Computed values

Task: estimate the DFT (r2SCAN) result for PdSnF6 [R-3].
Answer: Pugh's ductility index (B/G) 1.28, speed of sound (longitudinal) 3.27 km s⁻¹, sound velocity vT (shear mode) 2.02 km s⁻¹, average acoustic velocity 2.23 km s⁻¹, θD 275 K and minimum lattice contribution to the thermal conductivity 0.70 W m⁻¹ K⁻¹